Calculated properties

Ga₄P₂AsSb (I4̄, tetragonal), at the lattice parameters of Al₄P₂AsSb / HSE / calculated band gap 1.44 eV
Tl3VS4 (I-43m), on the r2SCAN+rVV10 structure / HSE / calculated band gap 2.73 eV; vs experiment: band gap = 1.8 eV
Ga₇Ti₈IrO₂₈ (P1, triclinic) / HSE / calculated band gap 3.21 eV
CeMnSe₃ (P2₁/m, monoclinic) / HSE / calculated band gap 0.00 eV
Ti₂InAl (P4/mmm, tetragonal) / HSE / calculated band gap 0.00 eV
Cu₂MgSiTe₄ (I4̄, tetragonal) / DD-r2SCANH with spin-orbit coupling / calculated band gap 1.19 eV
Hf₂N₂Te (Immm, orthorhombic) / HSE / calculated band gap 1.54 eV
SrAgIn₄ (Cmcm, orthorhombic) / r²SCAN / calculated band gap 0.00 eV